DFT results

When MnSb(10-10) [P6_3/mmc]/NaBr(110) [Fm-3m] is calculated with r2SCAN+rVV10 (remark: this method failed a lab check: work of separation), the work of separation is 0.475 J/m².
We ran r²SCAN on the (110) surface of Sr3Cu2O5 (Immm) (ending in half a plane of O over Sr3Cu2O3) and found that its outer atoms move out from slab middle (O) is -0.34 Å.
We ran r²SCAN on CaMg3 (P6_3/mmc) and found that its lattice constant a is 6.834 Å, its lattice constant c is 5.298 Å, its density is 1.751 g/cm³ and its mean distance to the nearest neighbour is 3.266 Å.
When CuSr (P6_3/mmc) is calculated with r²SCAN, the resistivity at 300 K of a square wire 8 nm wide in r2SCAN, with any correction for spin-orbit coupling is 26.0 μΩ cm, the Drude lifetime of the electrons at 300 K in r2SCAN, with any correction for spin-orbit coupling is 26.4 fs, the phonon-limited resistivity at 77 K by Ziman's formula in r2SCAN, with any correction for spin-orbit coupling is 2.35 μΩ cm, the plasma energy in r2SCAN, with any correction for spin-orbit coupling is 3.95 eV, the rise of the phonon-limited resistivity with temperature at 300 K in r2SCAN, with any correction for spin-orbit coupling is 0.347 % per K and the ratio of the highest to the lowest resistivity by direction is 1.05.
When Br5KRu (P-1) is calculated with r2SCAN+rVV10, the energy above hull is 32 meV/atom, the cohesive energy is 2.96 eV/atom and the density is 4.45 g/cm³.
When Mg3Nb2O8 (P2/c) is calculated with PBE0, the energy of formation is -2.78 eV per atom.
When Ga3N2Sb (Cm) is calculated with r²SCAN, the lowest optical phonon at the zone centre (negative if imaginary) is 60.73 cm⁻¹.
We ran r2SCAN+rVV10 on GeI6ScTl (P312) and found that its electron density of states mass is 9.7 m_e, its effective density of conduction states at 300 K is 7.6e+20 per cm³, its distance to the next conduction band is 0.00 eV, its hole mass is 2.1 m_e, its hole density of states mass is 2.3 m_e and its effective density of valence states at 300 K is 9e+19 per cm³.